Calculated properties

| Formula | Symmetry | System | experiment | Functional | Remark | Result |
|---|---|---|---|---|---|---|
| silver zirconium selenide Ag2ZrSe3 | P1 | - | - | DFT-r2SCAN | - | mean Bader effective charge Q_B of Ag 0.34 e; mean Bader effective charge Q_B of Zr 2.04 e; mean Bader effective charge Q_B of Se -0.91 e |
| TeOBr2 | Pca21 | - | - | rVV10 | - | average volume per atom 25.6 Å3/atom |
| silver copper chloride AgCu5Cl12 | P-1 | - | - | r2SCAN+rVV10 | - | formation energy per atom -0.74 eV/atom |
| Tl4VCl7 | C2/m | - | - | r2SCAN+U+rVV10 | - | mean atoms-in-molecules (AIM) basin volume for Tl 30.4 Å^3; mean atoms-in-molecules (AIM) basin volume for V 9.4 Å^3; mean atoms-in-molecules (AIM) basin volume for Cl 30.0 Å^3 |
| magnesium selenide MgSe | I-4m2 | - | MgSe (rock salt, Fm-3m): density = 4.21 g/cm³ | DFT-HSE06 | - | D_calc 3.251 g/cc; mean nearest-neighbour distance 2.578 Å; average distance from Mg to its 4 nearest neighbors 2.578 Å |
| erbium chloride ErCl3 | C2/m | - | - | AM05 | it relaxed far from the starting structure | average volume per atom 49.3 Å3/atom |
| ordered In0.25Ga0.75Sb0.75As0.25 | Pmm2 | uniaxial strain ε = -0.75% along [100] | - | DFT-HSE06 | - | calculated bandgap 0.20 eV |
| Ir2ZnGa2 intermetallic | P4/mbm | - | - | DFT-r2SCAN | - | interband contribution to ε_2 at 3 eV 8.2; interband contribution to ε_2 at 5 eV 9.6 |
| NbPt2Se4Te2 | C2/m | on the lattice of VPt2Se4Te2 | - | DFT-PBEsol | - | near-Fermi-level density of states (DOS, window half-width ≈ 0.2 eV) 0.802 states/eV per atom |
| copper germanide CuGe2 | Fm-3m | - | - | DFT-r2SCAN | - | average volume per atom 16.9 Å3/atom |
| LaY2Co4Ga2 | C2/m | - | - | DFT-r2SCAN | - | near-Fermi-level density of states (DOS, window half-width ≈ 0.2 eV) 0.664 states/eV per atom; near-E_F spin polarization -21.78 %; largest atomic spin magnetic moment 1.512 μB |
| rubidium nickel arsenide Rb2NiAs2 | Cmcm | - | - | DFT-r2SCAN | - | D_calc 4.33 g/cc; E_compound − E_competing phases -27 meV per atom; cohesion energy 2.89 eV/atom |
| La2OS2 | Ibam | - | - | DFT-r2SCAN | - | hole effective mass along the c axis 0.68 m_0; hole eff. mass (a direction) 0.89 m_0; m*_h,b 3.5 m_0 |
| Ti6IrGa5 intermetallic | Immm | - | - | DFT-r2SCAN | metallic, and in good metals electrons carry most of the heat | Pugh's ductility index (B/G) 1.94; v_l 5.52 km s⁻¹; shear wave velocity 3.05 km s⁻¹; average speed of sound 3.40 km s⁻¹; Debye temperature 407 K; κ_min 1.0 W m-1 K-1 |
| ordered Ga0.5Al0.5BP2 | Amm2 | (001)-plane biaxial strain: -3%, cell clamped out of plane | - | revM06 | - | calculated lowest direct bandgap 2.659 eV; strain energy E_s 26.45 meV per atom; ⟨σ_∥⟩ (tension positive) -9.467 GPa |
| Pb2Ge(SeO3)4 | P21/c | temperature: 600 K | - | DFT-r2SCAN | - | frequency below which phonons contribute 50% of κ_L 30 cm^-1; frequency below which phonons contribute 90% of κ_L 198 cm^-1 |
| Ag10InSn | C2/m | - | - | DFT-r2SCAN | - | near-Fermi-level density of states (DOS, window half-width ≈ 0.4 eV) 0.264 states/eV per atom |
| Rb2CuNiO4 | Fdd2 | - | - | r2SCAN+U | - | average volume per atom 21.2 Å3/atom |
| Sc4AuGa3 | Pmm2 | - | - | DFT-r2SCAN | - | net spin moment 0.04 μB/atom |
| Zn3IO6 | R3 | - | - | DFT-r2SCAN | - | net spin moment 0.00 μB/atom |
| tin hafnium oxide SnHfO3 | R3m | starting from the R3m structure | - | RPA@r2SCAN | - | formation energy per atom -2.70 eV/atom |
| lanthanum beryllium aluminum sulfide La3BeAlS7 | P63 | temperature: 600 K | - | DFT-r2SCAN | - | median free path ℓ of the phonons that carry heat 28 nm; median group velocity of heat-carrying phonons 2.6 km s⁻¹; median relaxation time of heat-carrying phonons 8.1 ps |
| Ba2SmSbO6 | Fm-3m | - | - | DFT-r2SCAN | - | mean Bader effective charge Q_B of Ba 1.59 e; mean Bader effective charge Q_B of Sm 2.17 e; mean Bader effective charge Q_B of Sb 3.05 e; mean Bader effective charge Q_B of O -1.40 e |
| holmium nickel indium germanide Ho4Ni2InGe4 | C2/m | - | - | DFT-r2SCAN | - | rigidity modulus 63.0 GPa; tensile modulus 156 GPa; Poisson's ratio 0.24; D_calc 9.20 g/cc; modulus of hydrostatic compression 98.6 GPa; A^U 0.26 |
| rubidium molybdenum bromide Rb3MoBr6 | P21/c | - | - | r2SCAN+U+rVV10 | - | d_NN(Mo–Br) 2.62 Å; d_NN(Rb–Br) 3.26 Å |
| Hg2GeSiP4 | I-4 | holes | - | HSE06 with spin–orbit coupling | - | maximum PF/τ at room temperature 12 ×10¹⁰ W/(m K² s); maximum PF/τ at 600 K 40 ×10¹⁰ W/(m K² s); maximum PF/τ at 900 K 67 ×10¹⁰ W/(m K² s) |
| Er2O2S | P-3m1 | at 600 K | - | DFT-r2SCAN | - | phonon frequency below which 50% of the heat is carried for a grain size of 100 nm 87 cm^-1; phonon frequency below which 90% of the heat is carried for a grain size of 100 nm 184 cm^-1 |
| yttrium copper selenide YCuSe2 | Pnma | - | - | r2SCAN shifted to the HSE06 gap | - | refractive index for 589 nm light polarised parallel to the a-axis 2.91; refractive index for 589 nm light polarised parallel to the b-axis 3.12; refractive index at 589 nm for light polarized along c 3.15 |
| ordered CuGaSe1.5S0.5 | C2 | Pm_Cu | - | r2SCAN with HSE06 band edges | further charges may be stable; 4f levels left out | transition level (0/+2) above E_v 1.27 eV; transition level (0/+2) below E_c 0.27 eV |
| EuHCl | P4/nmm | - | - | PBEsol+SOC | - | net spin moment 2.32 μB/atom |
| Al(OH)2Cl·2H2O | C2/c | - | - | r2SCAN+rVV10 | - | calculated E_g (direct) 5.82 eV |
| cesium molybdenum iodide Cs2MoI6 | P-3m1 | constrained to the Cs2UI6 lattice | - | DFT-HSE06 | doubtful | calculated bandgap 0.61 eV |